First-principles data

| compound | symmetry | system | functional | result |
|---|---|---|---|---|
| TiPt | P2_1/m | - | r²SCAN | field gradient Vzz (Ti) -0.85 ×10²¹ V/m²; field gradient's asymmetry (Ti) 0.96; quadrupole coupling size (Ti) 5.06 MHz; highest NQR line (Ti) 0.976 MHz |
| Fe2CoNi3 | Cmmm | (100) surface, 3.5 Å film | r²SCAN | work function 4.57 eV |